Simulation summary

Q: What does r2SCAN+rVV10 with HSE06 band edges give for cubic LaAlO3 (110) on a cubic BAs (110) substrate?
A: The hole barrier from LaAlO3 into BAs is -3.61 eV and the electron barrier from BAs into LaAlO3 is -0.49 eV.

Task: estimate the r2SCAN+rVV10 result for ordered WSe0.5S1.5 (Pm) (300 K).
Answer: cubic anharmonic force as a percentage of the harmonic force at classical thermal displacements 12, 4ph percentage of the scattering rate of heat-carrying modes 2 and percentage contribution of tunneling to thermal conductivity 0.00

Q: What does DFT-r2SCAN give for Ca3PtGe3 (C2/m)?
A: The dNN(Pt–Ge) is 2.53 Å, the nearest-neighbour spacing d(Ge–Ge) is 2.56 Å and the dNN(Ca–Ge) is 3.06 Å.

Task: estimate the DFT-r2SCAN result for LaRuAsF (P4/nmm).
Answer: electric field gradient Vzz at F 0.71 ×10²¹ V/m² and F-site field-gradient asymmetry parameter 0.00

Task: estimate the r2SCAN+rVV10 result for an orthorhombic LaAsTe (001)/mullite-type Bi2Al4O9 (001) stack.
Answer: ideal work of separation 1.16 J m-2, d_min (film–substrate) 2.26 Å and potential step due to the interface dipole 0.34 eV

Q: What does DFT-HSE06 give for ordered Sr0.5Ca0.5Al2O4 (Imm2)?
A: The computed electronic band gap is 6.04 eV.

Task: estimate the OFR2 result for Sc2N (P63mc).
Answer: computed electronic band gap 0.00 eV

Task: estimate the r2SCAN+rVV10 result for K2PdAs2 (Cmcm).
Answer: D_calc 4.05 g/cm3, energy relative to the most stable decomposition products -68 meV atom⁻¹ and E_coh 3.09 eV atom⁻¹